Simulation summary

When the As(P) defect in In2AsP (space group No. 122) (at the chemical potential limit most favorable to the defect) is calculated with r²SCAN+rVV10 with HSE06 band edges, the defect formation energy at the valence band maximum (q = 0) is -0.01 eV. We ran r²SCAN with HSE06 band edges on the Mg(Al) defect in alumotantite (AlTaO4) (at the chemical potential limit most favorable to the defect) and found that its defect formation energy at the valence band maximum (q = +1) is 1.91 eV and its defect formation energy at the valence band maximum (q = -1) is 2.84 eV. When the Vac(Ti) defect in indium titanium oxide In2TiO5 (space group No. 62) (at the chemical potential limit most favorable to the defect) is calculated with r²SCAN with HSE06 band edges, the defect formation energy at the valence band maximum (q = +4) is 0.76 eV, the defect formation energy at the valence band maximum (q = +3) is 1.44 eV, the defect formation energy at the valence band maximum (q = +1) is 4.44 eV, the defect formation energy at the valence band maximum (q = 0) is 6.30 eV, the defect formation energy at the valence band maximum (q = -1) is 8.32 eV and the defect formation energy at the valence band maximum (q = -4) is 15.74 eV. We ran r²SCAN with HSE06 band edges on the Vac(Si) defect in CaAl2SiO6 (space group No. 9) (at the chemical potential limit most favorable to the defect) (remark: further charges may be stable) and found that its defect formation energy at the valence band maximum (q = -4) is 16.93 eV.